{"formula": "Sr2NF", "sg": "Fd-3m", "xc": "r²SCAN", "D_calc [g/cm3]": 4.59, "formation energy with respect to competing phases [meV atom⁻¹]": -55, "cohesive energy [eV atom⁻¹]": 4.38}
{"formula": "cubic IrNaCs₂F₆", "sg": "Fm-3m, no. 225", "xc": "r²SCAN+rVV10", "magnetic moment per atom [μ_B/atom]": 0.00}
{"formula": "Fe3Ir4Al", "sg": "P-3m1", "case": "double counting: fixed, kelvin: 600", "xc": "PBEsol+DMFT at 600 K with a fixed double counting", "spectral weight on magnetic ions normalised to the total at the poorer edge of the DMFT energy gap, assigned 0 if there is no gap or a broad band sets it [%]": 0.0}
{"formula": "Ti2ZnAl3", "sg": "Cmmm", "xc": "r²SCAN", "ΔHf [eV atom⁻¹]": -0.43}
{"formula": "rhombohedral zinc silicon nitride", "sg": "R3m, no. 160", "xc": "GW (G0W0 from PBE)", "computed minimum direct energy gap [eV]": 1.952}
{"formula": "alpha-sodium azide", "xc": "GW (G0W0 from LDA)", "computed bandgap energy [eV]": 7.30}
{"formula": "rhombohedral IrNiSr₂O₆", "sg": "R-3, no. 148", "xc": "r²SCAN+U", "D_calc [g/cm3]": 7.12}
{"formula": "orthorhombic ReCaO₃", "sg": "Pnma, no. 62", "case": "element: Re", "xc": "PBEsol+U+V", "mean linear-response U [eV]": 4.22, "mean linear-response V (metal–ligand) [eV]": 1.18, "d-orbital contribution to the valence band maximum from PBEsol+U+V [%]": 45}
{"formula": "trigonal MnNiS₂", "sg": "P-3m1, no. 164", "case": "transition: Curie", "xc": "r²SCAN", "energy of the spin-disordered state relative to the magnetically ordered state [meV per spin]": 115, "local magnetic moment size in the magnetically disordered state relative to the ordered state [%]": 103, "P(spin-disordered) − P(spin-ordered) [GPa]": 1.8}
{"formula": "In3PSb2", "sg": "Imm2", "xc": "LDA", "computed bandgap energy [eV]": 0.00}
{"formula": "LiMgPdSn-type AlCoMnV", "xc": "PBE", "magnetic moment per atom [μ_B/atom]": 0.00}
{"formula": "tetragonal InTcHf₂", "sg": "P4/mmm, no. 123", "xc": "r²SCAN", "ΔHf [eV atom⁻¹]": -0.46}